Simulation summary

r²SCAN + SOC gives FeRu$_3$Al$_4$ [I4/mmm, No. 139] a magnetic anisotropy constant K of -1.31 MJ/m³ and a MCA energy of -0.87 meV per magnetic atom.
r²SCAN + SOC gives Ti$_3$Fe$_2$Co [P4/mmm, No. 123] a magnetic anisotropy constant K of -0.064 MJ/m³, a MCA energy of -0.011 meV per magnetic atom and a spin magnetization μ₀M of 0.15 T.
r²SCAN + SOC predicts that Li$_3$MnO$_2$F$_2$ [Cmmm, No. 65] has a magnetic anisotropy constant K of 1.41 MJ/m³ and a MCA energy of 0.61 meV per magnetic atom.
r²SCAN + SOC gives Zr2Cr3Si [Cmcm] a magnetic anisotropy constant K of 0.22 MJ/m³, a MCA energy of 0.045 meV per magnetic atom, a magnetic anisotropy field H$_K$ of 1.9 T, a hardness parameter κ of 1.77, an upper limit of the energy product of 18 kJ/m³ and a spin magnetization μ₀M of 0.30 T.
r²SCAN + SOC gives Cs$_2$CaMnI$_6$ [P$\bar{3}$m1, No. 164] a magnetic anisotropy constant K of 0.0044 MJ/m³ and a MCA energy of 0.011 meV per magnetic atom.
r²SCAN + SOC predicts that FeCo$_2$SnN [P4/mmm, No. 123] has a magnetic anisotropy constant K of -2.14 MJ/m³, a MCA energy of -0.26 meV per magnetic atom and a spin magnetization μ₀M of 0.22 T.
r²SCAN + SOC predicts that K$_6$LiFe$_{24}$S$_{26}$Cl [Pmm2, No. 25] has a magnetic anisotropy constant K of 0.13 MJ/m³ and a MCA energy of 0.040 meV per magnetic atom.
r²SCAN + SOC predicts that W$_2$MnFe$_3$ [R$\bar{3}$m, No. 166] has a magnetic anisotropy constant K of -14.9 MJ/m³ and a MCA energy of -1.8 meV per magnetic atom.
r²SCAN + SOC predicts that Pt$_2$VAl [P4/mmm, No. 123] has a magnetic anisotropy constant K of -1.57 MJ/m³ and a MCA energy of -0.57 meV per magnetic atom.
r²SCAN + SOC predicts that Mn [Im-3m] has a magnetic anisotropy constant K of 0.0073 MJ/m³ and a MCA energy of 0.0007 meV per magnetic atom.
r²SCAN + SOC gives V$_5$Ru$_6$Ga [Cmmm, No. 65] a magnetic anisotropy constant K of 0.011 MJ/m³, a MCA energy of 0.0028 meV per magnetic atom and a spin magnetization μ₀M of 0.22 T.
r²SCAN + SOC gives CrBr$_2$ [C2/m, No. 12] a magnetic anisotropy constant K of 0.51 MJ/m³ and a MCA energy of 0.26 meV per magnetic atom.